Computed values

Crystal & Symmetry & Functional & Bulk modulus B [GPa] \\
\hline
MgPd$_4$Y & F$\bar{4}$3m & HSE06 & 124 \\
C$_2$CrSc & P4/nmm & HSE06 & 217 \\
CoCs$_2$F$_6$K & Immm & r²SCAN+U & 41 \\
Ga$_{3}$AlPBi$_{3}$ & Pmm2 & r2SCAN & 51 \\
As$_3$LaPd$_4$ & P4/mmm & r2SCAN & 120 \\
Rb2SrCdAs2 & P-4m2 & LDA & 28 \\
Ba2NiPdSb2 & P-6m2 & r²SCAN+rVV10 & 58 \\
ordered Rb$_{0.25}$K$_{0.75}$I & Cmmm & SevenNet-0 (machine-learned potential) & 11 \\
LaYRu2Si4 & Pm & r2SCAN & 132 \\
BaLaPt$_2$Zn$_2$ & P$\bar{3}$m1 & HSE06 & 64 \\
Ag4Zn2Si2Se3S5 & P1 & PBEsol & 66 \\
CrSe$_4$Zr$_2$ & C2/m & r2SCAN & 58 \\